Computed values

hexagonal Ru<sub>2</sub>Cu [P-6m2]
functional: PET-OMat-S (machine-learned potential)
unit cell volume: 80.37 Å³
number of atoms in the cell: 6
volume per atom: 13.39 Å³

ZrTiTe4 [P2/m]
functional: rVV10
cell volume V: 178.1 Å³
number of formula units Z: 1
volume per atom: 29.68 Å³

HfZrN [Pmn21]
functional: r2SCAN meta-GGA
volume of the unit cell (6 atoms): 94.37 Å³

tetragonal Mg<sub>4</sub>LaZn [P4/mmm]
functional: r2SCAN meta-GGA
volume of the unit cell (Z = 1): 140.2 Å³
volume per atom: 23.37 Å³

trigonal KMgCoCl<sub>6</sub> [P312]
functional: r²SCAN+U+rVV10
conventional cell volume (Z = 1): 224.7 Å³

RbAgPtF6 [P312]
functional: r²SCAN-L
volume of the conventional unit cell (9 atoms): 171.4 Å³

tetragonal CaCuRuGe<sub>2</sub> [I-4m2]
functional: DFT (PBEsol)
volume of the unit cell (Z = 2): 172.1 Å³
volume per atom: 17.21 Å³

Na2PtH6 [Fm-3m]
functional: r2SCAN meta-GGA
volume of the unit cell (36 atoms): 383.4 Å³

NaSmP2S6 [P21/c]
functional: r2SCAN meta-GGA
unit cell volume: 891.6 Å³
number of atoms in the cell: 40

monoclinic LaBeB<sub>3</sub>O<sub>7</sub> [Pc]
functional: HSE06 hybrid DFT
cell volume V (24 atoms): 202.6 Å³

cubic Y<sub>4</sub>Po<sub>3</sub>Te [Pm-3m]
functional: mBEEF
unit cell volume: 247.0 Å³
number of atoms in the cell: 8

cubic Ta<sub>4</sub>AlTe<sub>4</sub>Se<sub>4</sub> [F-43m]
functional: DFT (PBEsol)
conventional cell volume: 1277 Å³
number of atoms in the cell: 52

monoclinic Sr<sub>3</sub>In<sub>2</sub>As<sub>4</sub> [C2/m]
functional: CAM-B3LYP
volume of the conventional unit cell: 564.7 Å³
number of atoms in the cell: 18
volume per atom: 31.37 Å³

monoclinic CePu<sub>2</sub>Br<sub>6</sub> [C2/m]
functional: r²SCAN+rVV10
volume of the conventional unit cell: 581.2 Å³
number of atoms in the cell: 18
volume per atom: 32.29 Å³

monoclinic K<sub>4</sub>NiO<sub>4</sub> [C2/m]
functional: r2SCAN meta-GGA
cell volume V: 315.2 Å³
number of atoms in the cell: 18

triclinic Li<sub>5</sub>Mn<sub>2</sub>O<sub>2</sub>F<sub>8</sub> [P1]
functional: r²SCAN+U
cell volume V (17 atoms): 175.4 Å³
volume per atom: 10.32 Å³